Computed values

[r2SCAN] tetragonal LiSiBO4 in I-4, tetragonal: volume of the unit cell = 131.6 Å³, number of atoms in the cell = 14
[r2SCAN] hexagonal Hf3Zr3CrBi2 in P-62m, hexagonal: volume of the unit cell (Z = 1) = 201.2 Å³, volume per atom = 22.35 Å³
[PET-OMAD-S+D3(BJ) (machine-learned potential)] orthorhombic InGaAlAs3 in C222_1, orthorhombic: volume of the unit cell (24 atoms) = 569.4 Å³
[rVV10] monoclinic C8H6S2 in P2_1/c, monoclinic: volume of the unit cell (32 atoms) = 365.4 Å³